Computed values

Within r²SCAN, ordered BaTe0.2Se0.8 (space group No. 71) is found to have a cell volume of 763.4 Å³ and a number of atoms in the cell of 20.
Within r²SCAN+rVV10, BaMgSi (space group P4/nmm) is found to have a unit cell volume of 167.8 Å³, a number of atoms in the cell of 6 and a volume per atom of 27.97 Å³.